In3Y2Ca2 (R-3m, no. 166)
functional: r2SCAN meta-GGA
states at the Fermi level per eV per atom of its element (Ca 3d): 0.46
states at the Fermi level per eV per atom of its element (Y 4d): 1.07
states at the Fermi level per eV per atom of its element (In 5s): 0.035
states at the Fermi level per eV per atom of its element (In 5p): 0.46

Ba3Mg2Ag4Zn2 (P-3m1)
functional: r2SCAN meta-GGA
interband ε2 (3 eV): 3.3
interband ε2 (5 eV): 2.4

(010) BaCs2I4 surface (C2/m, no. 12), 12.7 Å film
functional: SG4
surface electron affinity: 2.05 eV

SnRh6Mn (P4/mmm, no. 123)
functional: r2SCAN meta-GGA
mean Bader basin volume (Mn): 9.8 Å³
mean Bader basin volume (Rh): 15.2 Å³
mean Bader basin volume (Sn): 14.0 Å³

MgYCsSe3 (Cmcm, no. 63)
functional: r2SCAN+rVV10
distance to the next valence band: 0.00 eV

Ba2GeP2 (P21/c, no. 14), Se replacing P, site 4e at 0.24 0.6 0.66
functional: DD-RSH-CAM
transition level above valence band (+1/0): 0.92 eV
transition level below conduction band (+1/0): 0.11 eV
transition level above valence band (0/-1): 0.94 eV
transition level below conduction band (0/-1): 0.09 eV

Au6Y2Si3 (P-62m, no. 189)
functional: r2SCAN meta-GGA
field gradient Vzz (Y): 4.00 ×10²¹ V/m²
field gradient's asymmetry (Y): 0.00
field gradient Vzz (Si): 1.42 ×10²¹ V/m²
field gradient's asymmetry (Si): 0.04

Cs3Pb2PaTe6 (C2/m)
functional: r2SCAN+rVV10
energy above hull: 0.0 meV/atom
cohesive energy: 3.57 eV/atom
density: 6.09 g/cm³
formation energy with spin-orbit coupling: -1.007 eV/atom